Simulation summary

When Ba3AlS4Cl (space group Pnma) is calculated with r2SCAN+rVV10, the electrons per atom (filled shells, Ba 5p) is 6.0, the band centre from the valence band top (filled shells, Ba 5p) is -11.93 eV, the electrons per atom (filled shells, Al 3p) is 1.8, the electrons per atom (filled shells, S 3p) is 5.2, the band centre from the valence band top (filled shells, S 3p) is -1.37 eV and the electrons per atom (filled shells, Cl 3p) is 5.8.

We ran r2SCAN+rVV10 on orthorhombic Tl₂InI₃ (space group Immm) and found that its electrons per atom (filled shells, I 5p) is 5.2 and its band centre from the valence band top (filled shells, I 5p) is -2.32 eV.

We ran r2SCAN+rVV10 on orthorhombic CsCdNpSe₃ (space group Cmcm) and found that its electrons per atom (filled shells, Cs 5p) is 6.0, its band centre from the valence band top (filled shells, Cs 5p) is -9.24 eV, its electrons per atom (filled shells, Cd 4d) is 10, its band centre from the valence band top (filled shells, Cd 4d) is -9.43 eV, its electrons per atom (filled shells, Np 6d) is 2.0 and its electrons per atom (filled shells, Np 5f) is 4.2.

When monoclinic Co₃NiAs₄ (space group Pm) is calculated with DFT (r2SCAN), the electrons per atom (filled shells, As 4p) is 3.6 and the band centre from the Fermi level (filled shells, As 4p) is -4.74 eV.

We ran r2SCAN+rVV10 on Y10Bi3Sb3 (space group P-62m) and found that its electrons per atom (filled shells, Y 4d) is 2.2, its band centre from the Fermi level (filled shells, Y 4d) is -1.94 eV, its electrons per atom (filled shells, Bi 6s) is 1.6, its band centre from the Fermi level (filled shells, Bi 6s) is -11.69 eV, its electrons per atom (filled shells, Bi 6p) is 3.7 and its band centre from the Fermi level (filled shells, Bi 6p) is -3.22 eV.

We ran DFT (r2SCAN) on monoclinic PtAu₂Ga₂Sn₂ (space group C2/m) and found that its electrons per atom (filled shells, Ga 4p) is 2.1, its band centre from the Fermi level (filled shells, Ga 4p) is -3.60 eV, its electrons per atom (filled shells, Sn 5s) is 1.6, its band centre from the Fermi level (filled shells, Sn 5s) is -7.17 eV, its electrons per atom (filled shells, Sn 5p) is 2.4 and its band centre from the Fermi level (filled shells, Sn 5p) is -3.71 eV.

When orthorhombic Y₂Pd₂Ge₃ (space group Cmcm) is calculated with DFT (r2SCAN), the electrons per atom (filled shells, Y 4d) is 2.1, the band centre from the Fermi level (filled shells, Y 4d) is -2.66 eV, the electrons per atom (filled shells, Pd 4d) is 9.2, the band centre from the Fermi level (filled shells, Pd 4d) is -3.64 eV, the electrons per atom (filled shells, Ge 4s) is 1.3 and the band centre from the Fermi level (filled shells, Ge 4s) is -9.19 eV.

When orthorhombic LaFe₆Al₆ (space group Immm) is calculated with DFT (r2SCAN), the electrons per atom (filled shells, Al 3p) is 2.3 and the band centre from the Fermi level (filled shells, Al 3p) is -3.41 eV.